First-principles data

r2SCAN+rVV10 with HSE06 band edges predicts that antisite Hg on the Cd sublattice in orthorhombic Cd2HgSeS2 (Cmc21) (in the growth environment that most promotes this defect) has a formation energy (E_F = E_g/2) of 0.05 eV.
r2SCAN+rVV10 with HSE06 band edges predicts that Br vacancy in C6H3N2SBr (P-1) (in equilibrium with the phases into which the crystal would decompose) (remark: further charges may be stable) has a formation energy (E_F = E_g/2) of 2.38 eV.
r2SCAN with HSE06 band edges predicts that O vacancy in BaZn(CO3)F2 (P63/m) (in the growth that favours it most) (remark: further charges may be stable) has a formation energy (E_F = E_g/2) of 2.04 eV.
r2SCAN with HSE06 band edges gives a missing Zn atom in orthorhombic GaZnON (Pca21) (in equilibrium with the host's decomposition products) a formation energy (E_F = E_g/2) of 4.40 eV.
r2SCAN with HSE06 band edges predicts that B substituting for Si in alpha-Al4SiC4 (in the growth environment that most promotes this defect) (remark: further charges may be stable) has a formation energy (E_F = E_g/2) of 2.54 eV.
r2SCAN with HSE06 band edges predicts that B vacancy in La3BO3N2 (Pnma) (in the growth that favours it most) has a formation energy (E_F = E_g/2) of 3.23 eV.
r2SCAN with HSE06 band edges gives Li substituting for Ca in orthorhombic Ca2BiO6As (Cmc21) (in the growth environment that most promotes this defect) (remark: further charges may be stable) a formation energy (E_F = E_g/2) of 0.27 eV.
r2SCAN with HSE06 band edges gives a missing Sc atom in rhombohedral ScLi2IO6 (R3) (in equilibrium with the host's decomposition products) a formation energy (E_F = E_g/2) of 2.36 eV.
r2SCAN with HSE06 band edges predicts that interstitial H in cubic La2SrO4 (Fd-3m) (in the growth environment that most promotes this defect) has a formation energy (E_F = E_g/2) of 0.69 eV.
r2SCAN with HSE06 band edges gives Al substituting for Si in hexagonal CuLa3SiS7 (P63) (in the growth environment that most promotes this defect) (remark: further charges may be stable) a formation energy (E_F = E_g/2) of -0.55 eV.
r2SCAN+rVV10 with HSE06 band edges predicts that N on Se's site in NaSmSe2 (R-3m) (in the growth that favours it most) has a formation energy (E_F = E_g/2) of 1.32 eV.
r2SCAN with HSE06 band edges predicts that Li substituting for Sr in tetragonal strontium lanthanum gallate (I4mm) (in the growth environment that most promotes this defect) has a formation energy (E_F = E_g/2) of 1.09 eV.
r2SCAN+rVV10 with HSE06 band edges predicts that Cd on Se's site in Mg2CdSe3 (Cc) (site 4a at 0.37 0.09 0.12, in the growth that favours it most) has a formation energy (E_F = E_g/2) of 2.41 eV.
r2SCAN+rVV10 with HSE06 band edges gives O substituting for Sb in chalcopyrite Ga2SbAs (in the growth environment that most promotes this defect) (remark: further charges may be stable) a formation energy (E_F = E_g/2) of 2.48 eV.
r2SCAN with HSE06 band edges gives S substituting for F in rhombohedral AuOF (R-3) (in equilibrium with the host's decomposition products) a formation energy (E_F = E_g/2) of 5.70 eV.
r2SCAN with HSE06 band edges predicts that Mg on Bi's site in Bi2O3 (P21/c) (site 4e at 0.07 0.13 0.16, in the growth that favours it most) (remark: further charges may be stable) has a formation energy (E_F = E_g/2) of 0.82 eV.
r2SCAN with HSE06 band edges predicts that Al on Te's site in YAlTeO6 (P-31c) (in the growth that favours it most) (remark: further charges may be stable) has a formation energy (E_F = E_g/2) of 3.65 eV.
r2SCAN with HSE06 band edges predicts that antisite F on the O sublattice in monoclinic lead fluoride sulfate (C2/c) (8f (0.09, 0.36, 0.29), growth conditions giving the lowest defect formation energy) has a formation energy (E_F = E_g/2) of 0.57 eV.
r2SCAN+rVV10 with HSE06 band edges gives As on S's site in Cs3AsS4 (Pnma) (site 8d at 0.17 0.59 0.96, in the growth that favours it most) a formation energy (E_F = E_g/2) of 1.39 eV.
r2SCAN with HSE06 band edges gives a missing Ge atom in tetragonal SrLi2GeS4 (I-42m) (in the growth environment that most promotes this defect) (remark: further charges may be stable) a formation energy (E_F = E_g/2) of 2.42 eV.
r2SCAN with HSE06 band edges gives F substituting for O in orthorhombic strontium metaborate (Pbcn) (defect on 8d at 0.09, 0.24, 0.59, under the growth conditions where it forms most easily) a formation energy (E_F = E_g/2) of 0.91 eV.
r2SCAN+rVV10 with HSE06 band edges predicts that Mg on In's site in Ba2InSbSe5 (Cmc21) (in the growth that favours it most) (remark: By its imaginary polar vibration the perfect crystal would distort at 0 K, and these numbers are for the undistorted form) has a formation energy (E_F = E_g/2) of -0.10 eV.
r2SCAN with HSE06 band edges predicts that a missing F atom in tetragonal CuSrTeF (P4/nmm) (in the growth environment that most promotes this defect) has a formation energy (E_F = E_g/2) of 2.18 eV.
r2SCAN with HSE06 band edges predicts that N substituting for O in rhombohedral K2GeI6O18 (R-3) (18f site at (0.08, 0.16, 0.1), in equilibrium with the host's decomposition products) has a formation energy (E_F = E_g/2) of 5.34 eV.